Calculated properties

r2SCAN+rVV10 predicts that Cs2PbMgBr6 [Fm-3m] has a distance to the next valence band of 0.20 eV.
r²SCAN gives PdGd [Cmcm] a states at the Fermi level of 0.66 per eV per atom.
r²SCAN gives ScOF [P2₁/c] a mean phonon frequency (Sc) of 291 cm-1, a mean phonon frequency (O) of 441 cm-1 and a mean phonon frequency (F) of 273 cm-1.
r2SCAN+U gives MoP2O7 [C2] a formation energy of -2.33 eV per atom.
HSE gives Al(Sc) in AlScLa₂O₆ [P2₁/c] a transition level above valence band (+2/0) of 0.51 eV and a transition level below conduction band (+2/0) of 5.40 eV.
r²SCAN predicts that RuPtGaAl [F-43m] has a reflectance (450 nm) of 46 %, a reflectance (550 nm) of 43 %, a reflectance (633 nm) of 47 % and a reflectance (650 nm) of 47 %.
r²SCAN gives Al₂CoSc [Cmcm] a bulk modulus of 114 GPa.
r2SCAN+DMFT at 600 K with a fixed double counting predicts that CrNb₂B₂ [P4/mbm] has a magnetic ions' share of the states at the poorer edge of the gap by DMFT, taken as 0 if there is no gap or a wide band sets it of 0.00 % and a mean lasting moment of the Cr atoms by DMFT of 0.13 μB.
r²SCAN gives In₆Au₂Pt [Immm] a shear modulus of 27.6 GPa, a Young's modulus of 74.6 GPa, a Poisson ratio of 0.35, a density of 10.3 g/cm³, a hydrostatic bulk modulus of 84.8 GPa and a universal anisotropy index of 0.10.
r²SCAN gives the (101) surface of Ga₅AgS₈ [P-4] (remark: may be polar) a surface energy of 0.51 J/m².
PBEsol+D3(BJ) predicts that H₂InCl₅ [P1] has a volume of 21.8 Å³ per atom.
r²SCAN predicts that cubic Ba2BiTaO6 [Fm-3m] has an elastic constant (C11) of 277 GPa, an elastic constant (C12) of 72.5 GPa and an elastic constant (C44) of 43.7 GPa.
GGA-PBEsol predicts that Hg₆SSe₅ [P3m1] has a lowest optical phonon at the zone centre (negative if imaginary) of 16.23 cm⁻¹, a mean lattice thermal conductivity at 300 K of 0.801 W/(m K), a lattice thermal conductivity across the c axis at 300 K of 0.761 W/(m K) and a mean lattice thermal conductivity at 300 K with a single isotope of each element of 0.802 W/(m K).
r2SCAN+rVV10 predicts that ScMgCsS₃ [Cmcm] has an electron mass (along c) of 0.63 m_e and an electron mass (along a) of 0.83 m_e.
rVV10 predicts that a sheet of Bi₄Sb₂Se₄Te₅ [Cm] (2 monolayers) has a mean electron effective mass of 0.10 electron masses.
r²SCAN predicts that Pd₆DyNaO₈ [Pm-3] has a rms displacement along one axis at 298 K (Na) of 0.116 Å, a rms displacement along one axis at 298 K (Dy) of 0.073 Å, a rms displacement along one axis at 298 K (Pd) of 0.061 Å and a rms displacement along one axis at 298 K (O) of 0.076 Å.